According to r²SCAN+U, a (101)-oriented surface of NiIn$_2$GeO$_6$ (P2$_1$/c) has a surface energy σ of 1.4 J/m^2.
According to r2SCAN, a (10$\bar{2}$)-oriented surface of MnFeSi$_2$ (manganese iron silicide) (P2$_1$) has a surface energy σ of 1.9 J/m^2.
According to r2SCAN, the (131) surface of Zr2TaC2 (C2/c) has a surface energy σ of 2.0 J/m^2.
According to r2SCAN, the (100) surface of MnFeCoNi (F-43m) has a surface energy σ of 2.5 J/m^2.
At the r2SCAN level, the (110) surface of Ca2AgGa7 (P-4m2) shows a surface energy σ of 0.9 J/m^2.
According to r²SCAN+rVV10, a (102)-oriented surface of Zn$_2$AuInTe$_4$ (zinc gold indium telluride) (I$\bar{4}$2m) has a surface energy σ of 0.4 J/m^2.
At the r²SCAN+rVV10 level, a (010)-oriented surface of BaC$_2$O$_2$N$_4$·3H$_2$O (Pnma) (remark: perhaps lowered by a distortion) shows a surface energy σ of 0.3 J/m^2.
According to PET-OMat-S (machine-learned potential), the (010) surface of Y6BiSe5 (C2/m) (12.3 Å film) has a surface energy σ of 0.7 J/m^2.
At the r²SCAN+U level, a (121)-oriented surface of BeCr$_2$O$_4$ (beryllium chromium oxide) (Pnma) shows a surface energy σ of 2.1 J/m^2.
According to PBEsol, a (100)-oriented surface of YFeIrSi$_2$ (yttrium iron iridium silicide) (I$\bar{4}$m2) (slab thickness = 6.0 Å) has a surface energy σ of 2.4 J/m^2.
According to r²SCAN+rVV10, a (013)-oriented surface of Rb$_2$CuBr$_3$ (rubidium copper bromide) (Pnma) (outermost layer Cu, subsurface Rb) has a surface energy σ of 0.2 J/m^2.
At the r2SCAN level, a (100)-oriented surface of TiSnO$_4$ (titanium tin oxide) (Cmmm) shows a surface energy σ of 1.3 J/m^2.
At the r2SCAN level, the (100) surface of Ca3Hf5Zr2N10 (C2/m) shows a surface energy σ of 1.0 J/m^2.
According to r²SCAN+rVV10, a (101)-oriented surface of SeO$_2$ (P4$_1$2$_1$2) has a surface energy σ of 0.2 J/m^2.
According to SevenNet-0 (machine-learned potential), a (11$\bar{2}$0)-oriented surface of NaAg$_2$TlSe$_2$ (sodium silver thallium selenide) (P$\bar{3}$m1) (slab thickness = 6.7 Å) has a surface energy σ of 0.3 J/m^2.
According to r²SCAN+U, a (210)-oriented surface of Pb$_2$TiO$_6$ (lead titanium oxide) (P4$_2$/mnm) (remark: may be polar) has a surface energy σ of 1.0 J/m^2.